Calculated properties

rhombohedral LuAuSe2 [R-3m] by r2SCAN+rVV10 -> formation energy -1.21 eV per atom
alpha-CsPbI3 [Pm-3m] by rev-vdW-DF2 -> density 4.82 g/cm³, energy above competing phases 64 meV/atom
K2VAsO5 [Pm] by r²SCAN -> formation energy -2.14 eV per atom
GeSi3 [P-4m2], -2.4% biaxial strain in the (001) plane, other dimensions held by r²SCAN -> energy relative to the unstrained cell 17.07 meV/atom, mean in-plane stress, positive in tension -5.761 GPa
trigonal NbTiCN [P3m1], lattice parameters set to NbWCN values by GGA-PBE -> density of states within about 0.2 eV of the Fermi level 0.769 states/eV per atom, mean Fermi velocity 2.383 10⁵ m/s
rhombohedral Ni3Sn2P2 [R-3m] by GGA-PBEsol -> density 7.450 g/cm³, mean distance to the nearest neighbour 2.342 Å, lattice constant a 5.225 Å, lattice constant c 13.45 Å, mean distance from the P site to its 3 nearest neighbours 2.216 Å
(11-20) hexagonal AgCu2Sn surface [P-6m2], thickness t = 6.1 Å by LDA (remark: doubtful: the cells may differ in a second way, such as a distortion that only some of them made, so their differences needn't come from the stated change) -> density of states within about 0.2 eV of the Fermi level 0.463 states/eV per atom
cubic CuBr [P-43n] by r2SCAN+D4 -> density 5.81 g/cm³, energy above competing phases 163 meV/atom [experimental value: CuBr (sphalerite, F-43m): density = 5.06 g/cm³]